crystal; symmetry; method; strongest Raman line [cm-1]; strongest Raman line percent of area; strongest Raman line efficiency [×10⁻⁹ per cm per sr]; total Raman efficiency [×10⁻⁹ per cm per sr]; mean electronic permittivity
hexagonal BaGa(BO3)F2; #176; r2SCAN; 480; 61; 72; 120; 2.83